Simulation summary

crystal; space group; case; theory; remark; result
monoclinic MgBi2O4; C2/m, no. 12; missing Mg atom, at the allowed chemical potentials that minimize its formation energy; r²SCAN with HSE06 band edges; -; "defect formation energy of the +4 charge state for E_F at the valence band edge 1.70 eV; defect formation energy of the +3 charge state for E_F at the valence band edge 1.37 eV; defect formation energy of the +1 charge state for E_F at the valence band edge 2.24 eV; defect formation energy of the -2 charge state for E_F at the valence band edge 4.35 eV"
tetragonal lanthanum copper oxysulfide; P4/nmm, no. 129; substitutional Mg impurity at the La site, at the allowed chemical potentials that minimize its formation energy; r²SCAN with HSE06 band edges; -; "defect formation energy of the 0 charge state for E_F at the valence band edge 1.67 eV; defect formation energy of the -1 charge state for E_F at the valence band edge 1.71 eV"
defect chalcopyrite zinc aluminum telluride; -; substitutional Si impurity at the Al site, Wyckoff position 2c at (0, 0.5, 0.25), growth conditions giving the defect its lowest formation energy; r²SCAN+rVV10 with HSE06 band edges; -; "defect formation energy of the +1 charge state for E_F at the valence band edge -0.42 eV; defect formation energy of the -1 charge state for E_F at the valence band edge 3.08 eV"
1T-hafnium(IV) selenide; P-3m1, no. 164; substitutional F impurity at the Se site, at the allowed chemical potentials that minimize its formation energy; r²SCAN+rVV10 with HSE06 band edges; further charges may be stable; "defect formation energy of the +1 charge state for E_F at the valence band edge -0.06 eV; defect formation energy of the 0 charge state for E_F at the valence band edge 1.09 eV"
rhombohedral potassium bismuth disulfide; R-3m, no. 166; substitutional Ba impurity at the K site, at the allowed chemical potentials that minimize its formation energy; r²SCAN+rVV10 with HSE06 band edges; -; "defect formation energy of the +1 charge state for E_F at the valence band edge -1.29 eV; defect formation energy of the 0 charge state for E_F at the valence band edge 0.84 eV"
orthorhombic SrBa3O4; Cmmm, no. 65; substitutional Pr impurity at the Sr site, at the allowed chemical potentials that minimize its formation energy; r²SCAN with HSE06 band edges; further charges may be stable; "defect formation energy of the +1 charge state for E_F at the valence band edge -3.38 eV; defect formation energy of the 0 charge state for E_F at the valence band edge 0.02 eV"
CuAu-ordered AlGaN2; -; substitutional C impurity at the N site, at the allowed chemical potentials that minimize its formation energy; r²SCAN with HSE06 band edges; -; "defect formation energy of the +2 charge state for E_F at the valence band edge 3.18 eV; defect formation energy of the 0 charge state for E_F at the valence band edge 3.15 eV; defect formation energy of the -1 charge state for E_F at the valence band edge 4.66 eV"
Ruddlesden-Popper Sr2TiO4; I4/mmm; interstitial O, in the growth that favours it most; r²SCAN with HSE06 band edges; -; "defect formation energy of the +1 charge state for E_F at the valence band edge 0.96 eV; defect formation energy of the 0 charge state for E_F at the valence band edge 1.90 eV; defect formation energy of the -1 charge state for E_F at the valence band edge 4.59 eV; defect formation energy of the -2 charge state for E_F at the valence band edge 6.79 eV"
tetragonal ZnMgTe2; P-4m2, no. 115; substitutional N impurity at the Te site, at the allowed chemical potentials that minimize its formation energy; r²SCAN+rVV10 with HSE06 band edges; further charges may be stable; "defect formation energy of the 0 charge state for E_F at the valence band edge 2.60 eV; defect formation energy of the -1 charge state for E_F at the valence band edge 2.84 eV"
orthorhombic TaRhSr4O8; Cmmm, no. 65; substitutional F impurity at the O site, 4i site at (0, 0.16, 0), under the growth conditions most favorable for the defect; r²SCAN with HSE06 band edges; -; "defect formation energy of the +1 charge state for E_F at the valence band edge -0.53 eV; defect formation energy of the 0 charge state for E_F at the valence band edge 1.78 eV; defect formation energy of the -1 charge state for E_F at the valence band edge 4.20 eV"
monoclinic AlAgGe2O6; C2/c, no. 15; missing Ge atom, assuming phase equilibrium with the bulk decomposition products; r²SCAN with HSE06 band edges; further charges may be stable; "defect formation energy of the +1 charge state for E_F at the valence band edge 4.89 eV; defect formation energy of the 0 charge state for E_F at the valence band edge 5.08 eV; defect formation energy of the -1 charge state for E_F at the valence band edge 6.59 eV; defect formation energy of the -2 charge state for E_F at the valence band edge 7.14 eV; defect formation energy of the -3 charge state for E_F at the valence band edge 9.35 eV; defect formation energy of the -4 charge state for E_F at the valence band edge 12.68 eV"
orthorhombic Mg2GeS4; Pnma, no. 62; Ge-on-S antisite defect, Wyckoff position 8d at (0.17, 0.52, 0.25), chemical potential limit that minimizes the defect formation energy; r²SCAN with HSE06 band edges; -; defect formation energy of the -2 charge state for E_F at the valence band edge 8.97 eV
Sr6TiO8; Fm-3m; interstitial O, in the growth that favours it most; r²SCAN with HSE06 band edges; -; "defect formation energy of the +1 charge state for E_F at the valence band edge 0.25 eV; defect formation energy of the 0 charge state for E_F at the valence band edge 1.00 eV; defect formation energy of the -1 charge state for E_F at the valence band edge 3.55 eV; defect formation energy of the -2 charge state for E_F at the valence band edge 6.27 eV"
tetragonal ZnSrPF; P4/nmm, no. 129; substitutional Li impurity at the Sr site, at the allowed chemical potentials that minimize its formation energy; r²SCAN with HSE06 band edges; -; "defect formation energy of the 0 charge state for E_F at the valence band edge 1.46 eV; defect formation energy of the -1 charge state for E_F at the valence band edge 1.51 eV"
ScAsS3; Pnma; interstitial S, in the growth that favours it most; r²SCAN+rVV10 with HSE06 band edges; further charges may be stable; defect formation energy of the -2 charge state for E_F at the valence band edge 4.81 eV
monoclinic Bi2BaO4; C2/m, no. 12; substitutional K impurity at the Ba site, at the allowed chemical potentials that minimize its formation energy; r²SCAN+rVV10 with HSE06 band edges; further charges may be stable; "defect formation energy of the +1 charge state for E_F at the valence band edge 2.13 eV; defect formation energy of the 0 charge state for E_F at the valence band edge 1.54 eV; defect formation energy of the -1 charge state for E_F at the valence band edge 2.28 eV"
monoclinic Mo4ThRb4O16; C2/c, no. 15; substitutional F impurity at the O site, at (0.18, 0.29, 0.08), Wyckoff 8f, defect E_form minimized over allowed chemical potentials; r²SCAN with HSE06 band edges; -; "defect formation energy of the +1 charge state for E_F at the valence band edge -2.59 eV; defect formation energy of the 0 charge state for E_F at the valence band edge 1.55 eV; defect formation energy of the -1 charge state for E_F at the valence band edge 6.78 eV"
Sb2Te2S; R-3m; Te vacancy, in the growth that favours it most; r²SCAN+rVV10 with HSE06 band edges; further charges may be stable; "defect formation energy of the +2 charge state for E_F at the valence band edge 0.78 eV; defect formation energy of the 0 charge state for E_F at the valence band edge 1.37 eV"
1T-hafnium(IV) sulfide; -; substitutional Nb impurity at the Hf site, at the allowed chemical potentials that minimize its formation energy; r²SCAN+rVV10 with HSE06 band edges; -; defect formation energy of the -1 charge state for E_F at the valence band edge 2.22 eV
orthorhombic Mg8B5N10I; Imma, no. 74; H interstitial, at the allowed chemical potentials that minimize its formation energy; r²SCAN with HSE06 band edges; -; "defect formation energy of the +1 charge state for E_F at the valence band edge -0.90 eV; defect formation energy of the 0 charge state for E_F at the valence band edge 2.87 eV; defect formation energy of the -1 charge state for E_F at the valence band edge 4.75 eV"
monoclinic Sn2TeSe6; C2/m, no. 12; native Te interstitial, at the allowed chemical potentials that minimize its formation energy; r²SCAN+rVV10 with HSE06 band edges; further charges may be stable; defect formation energy of the +4 charge state for E_F at the valence band edge -0.23 eV
Sr2MgMoO6; I4/m; Sr vacancy, in the growth that favours it most; r²SCAN with HSE06 band edges; further charges may be stable; "defect formation energy of the +2 charge state for E_F at the valence band edge 2.37 eV; defect formation energy of the 0 charge state for E_F at the valence band edge 4.41 eV; defect formation energy of the -1 charge state for E_F at the valence band edge 5.00 eV; defect formation energy of the -2 charge state for E_F at the valence band edge 6.06 eV"
Cd2GeSiAs4; I-4; Al on Si's site, in the growth that favours it most; r²SCAN+rVV10 with HSE06 band edges; -; "defect formation energy of the 0 charge state for E_F at the valence band edge 0.69 eV; defect formation energy of the -1 charge state for E_F at the valence band edge 0.71 eV"
H-type lanthanum pyrosilicate; P-1, no. 2; H interstitial, at the allowed chemical potentials that minimize its formation energy; r²SCAN with HSE06 band edges; -; "defect formation energy of the +1 charge state for E_F at the valence band edge -2.49 eV; defect formation energy of the -1 charge state for E_F at the valence band edge 5.92 eV"
orthorhombic BaSbO4B; Pnma, no. 62; native O interstitial, at the allowed chemical potentials that minimize its formation energy; r²SCAN with HSE06 band edges; further charges may be stable; "defect formation energy of the 0 charge state for E_F at the valence band edge 1.44 eV; defect formation energy of the -2 charge state for E_F at the valence band edge 6.55 eV"
AuAsO4; C2/c; interstitial H, in equilibrium with the phases into which the crystal would decompose; r²SCAN with HSE06 band edges; -; "defect formation energy of the +1 charge state for E_F at the valence band edge -0.90 eV; defect formation energy of the 0 charge state for E_F at the valence band edge 1.02 eV; defect formation energy of the -1 charge state for E_F at the valence band edge 4.44 eV"
chalcopyrite ZnSiSb2; -; substitutional Fe impurity at the Zn site, at the allowed chemical potentials that minimize its formation energy; r²SCAN+rVV10 with HSE06 band edges; -; "defect formation energy of the +1 charge state for E_F at the valence band edge 2.23 eV; defect formation energy of the 0 charge state for E_F at the valence band edge 2.08 eV; defect formation energy of the -1 charge state for E_F at the valence band edge 2.54 eV; defect formation energy of the -2 charge state for E_F at the valence band edge 4.05 eV"
monoclinic V2Te2O9; P2_1/c, no. 14; substitutional N impurity at the O site, 4e site at (0.19, 0.64, 0.95), most favorable growth conditions for the defect; r²SCAN with HSE06 band edges; -; "defect formation energy of the +3 charge state for E_F at the valence band edge -0.55 eV; defect formation energy of the +2 charge state for E_F at the valence band edge 0.54 eV; defect formation energy of the 0 charge state for E_F at the valence band edge 4.29 eV; defect formation energy of the -1 charge state for E_F at the valence band edge 5.61 eV"
orthorhombic lutetium molybdate; -; native Mo interstitial, at the allowed chemical potentials that minimize its formation energy; r²SCAN with HSE06 band edges; -; "defect formation energy of the +6 charge state for E_F at the valence band edge -9.20 eV; defect formation energy of the +5 charge state for E_F at the valence band edge -9.22 eV; defect formation energy of the +2 charge state for E_F at the valence band edge -3.26 eV; defect formation energy of the +1 charge state for E_F at the valence band edge 0.34 eV; defect formation energy of the 0 charge state for E_F at the valence band edge 5.10 eV"
ScAlN2; Pmc21; interstitial N, in the growth that favours it most; r²SCAN with HSE06 band edges; -; defect formation energy of the -3 charge state for E_F at the valence band edge 11.82 eV
ScInSe2; R3m; Sc vacancy, in the growth that favours it most; r²SCAN+rVV10 with HSE06 band edges; -; "defect formation energy of the 0 charge state for E_F at the valence band edge 0.96 eV; defect formation energy of the -1 charge state for E_F at the valence band edge 0.96 eV; defect formation energy of the -2 charge state for E_F at the valence band edge 0.97 eV; defect formation energy of the -3 charge state for E_F at the valence band edge 0.98 eV"
monoclinic C6H4CsNO3; P2_1/c, no. 14; missing C atom, position 4e, fractional coordinates 0.49, 0.0, 0.66, with the crystal's decomposition phases as atomic reservoirs; r²SCAN+rVV10 with HSE06 band edges; further charges may be stable; "defect formation energy of the +1 charge state for E_F at the valence band edge -0.50 eV; defect formation energy of the 0 charge state for E_F at the valence band edge 0.46 eV"